film of AlAs(111)A [F-43m] on CaZn2As2(0001) [P-3m1]; r²SCAN+rVV10 with HSE06 band edges; valence offset (film less substrate): -0.251 eV; conduction offset (film less substrate): 0.516 eV
cubic Y2O3 (Ia-3), Ge on Y's site next to interstitial O; DFT-HSE06 (remark: the host may rearrange around Ge_Y–O_i(+3)); net spin moment (charge +3): 0 μB
MgAl2TeSe3 (#1), 600 K; r²SCAN+rVV10; median free path (heat carriers): 42 nm; median speed (heat carriers): 2.2 km/s; median lifetime (heat carriers): 17 ps
C6H9IO4 (#19); r²SCAN+rVV10; nearest neighbours (H–O): 0.98 Å; nearest neighbours (C–H): 1.09 Å; nearest neighbours (C–O): 1.41 Å; nearest neighbours (C–I): 2.17 Å
AcV3O9 (#20); DFT-r2SCAN; calculated least direct gap with spin-orbit coupling: 3.16 eV
Hf4ZnGaN2 (#187); SevenNet-0 (machine-learned potential); volume: 16 Å³/atom
Hf2Co (Fd-3m), (100) surface, no spin; DFT-r2SCAN; work function: 3.6 eV
RbKBeBr4 (#11); DFT-HSE06; calculated band gap: 5.8 eV